Computed values

1. KCr3O8 [C2/m, No. 12]: r2SCAN+U shear modulus 21.7 GPa, modulus of elasticity in tension 53.8 GPa, Poisson's ratio σ 0.24, mass per unit volume 3.02 g cm⁻³, K 27.6 GPa, AU 1.6
2. Nb6PtGa [Pm-3, No. 200]: r²SCAN shear modulus 81.3 GPa, modulus of elasticity in tension 214 GPa, Poisson's ratio σ 0.32, mass per unit volume 9.90 g cm⁻³, K 195 GPa, AU 0.33
3. La6Bi3SbSe2 [C2/m, No. 12]: r2SCAN+rVV10 shear modulus 33.5 GPa, modulus of elasticity in tension 84.7 GPa, Poisson's ratio σ 0.26, mass per unit volume 7.23 g cm⁻³, K 59.8 GPa, AU 1.8
4. Y2SiI2 [P-3m1, No. 164]: r²SCAN shear modulus 12 GPa, modulus of elasticity in tension 29 GPa
5. Ag2CdBr4 [Cmmm]: r2SCAN+rVV10 shear modulus 11 GPa, modulus of elasticity in tension 31 GPa
6. LiBeP [P4/nmm, No. 129]: r2SCAN+rVV10 shear modulus 47 GPa, modulus of elasticity in tension 114 GPa
7. YPSe3S [P-1, No. 2]: r2SCAN+rVV10 shear modulus 12.8 GPa, modulus of elasticity in tension 32.4 GPa, Poisson's ratio σ 0.27, mass per unit volume 4.17 g cm⁻³, K 20.4 GPa, AU 2.5
8. ScHf2Si2 [P4/mbm]: r²SCAN shear modulus 92.0 GPa, modulus of elasticity in tension 224 GPa, Poisson's ratio σ 0.22, mass per unit volume 8.36 g cm⁻³, K 132 GPa, AU 0.33
9. TiNb3C4 [Cmmm]: r²SCAN shear modulus 213 GPa, modulus of elasticity in tension 517 GPa
10. Co10SnB3 [Fm-3m, No. 225]: r²SCAN shear modulus 82 GPa
11. SrGaAs [Pnma, No. 62]: r2SCAN+rVV10 shear modulus 29.4 GPa, modulus of elasticity in tension 73.0 GPa, Poisson's ratio σ 0.24, mass per unit volume 5.02 g cm⁻³, K 46.9 GPa, AU 0.19
12. Zn2SnS4 [I-4, No. 82]: r²SCAN shear modulus 26 GPa, modulus of elasticity in tension 65 GPa
13. LaY3Te4 [Cmmm, No. 65]: r2SCAN+rVV10 shear modulus 25.3 GPa, modulus of elasticity in tension 67.2 GPa, Poisson's ratio σ 0.33, mass per unit volume 6.32 g cm⁻³, K 66.5 GPa, AU 7.6
14. Nb3Mo3Si2 [R32, No. 155]: r²SCAN shear modulus 124 GPa, modulus of elasticity in tension 315 GPa, Poisson's ratio σ 0.27, mass per unit volume 8.34 g cm⁻³, K 227 GPa, AU 0.08
15. ZrF4·3H2O [P-1, No. 2]: r2SCAN+rVV10 shear modulus 18.7 GPa, modulus of elasticity in tension 48.4 GPa, Poisson's ratio σ 0.30, mass per unit volume 2.94 g cm⁻³, K 31.7 GPa, AU 2.9; vs experiment: density = 2.792 g/cm³ (single crystal)
16. calcium pyroarsenate [P-1, No. 2]: r²SCAN shear modulus 46.7 GPa, modulus of elasticity in tension 120 GPa, Poisson's ratio σ 0.28, mass per unit volume 3.97 g cm⁻³, K 87.1 GPa, AU 0.95